According to HSE, Au3La4Ge [Pmm2] has a density of electronic states g(E) within roughly 0.2 eV on either side of the Fermi level of 0.694 states/eV per atom, a G_Hill of 17.33 GPa, a Hill-averaged Young's modulus of 47.73 GPa, an isotropic Poisson ratio (VRH) of 0.377, a longitudinal sound velocity vl (polycrystalline) of 3.113 km s⁻¹ and a polycrystalline shear wave velocity of 1.384 km s⁻¹.